Simulation summary

Crystal & Symmetry & Method & Result \\
\hline
CrMnCuS4 & Imma & r2SCAN & Δa/a_0 in percent at a ΔV/V_0 of 1% 0.36; Δb/b (%) per 1% ΔV/V 0.33; percent expansion of the c axis for 1% volume expansion 0.31 \\
ZnPr2BaS5 & I4/mcm & r2SCAN & Δa/a_0 in percent at a ΔV/V_0 of 1% 0.35; percent expansion of the c axis for 1% volume expansion 0.30 \\
Y2C3N6 & C2/m & r2SCAN & Δa/a_0 in percent at a ΔV/V_0 of 1% 0.43; Δb/b (%) per 1% ΔV/V 0.49; percent expansion of the c axis for 1% volume expansion 0.11 \\
matlockite-type SmOCl & - & r2SCAN & Δa/a_0 in percent at a ΔV/V_0 of 1% 0.22; percent expansion of the c axis for 1% volume expansion 0.56 \\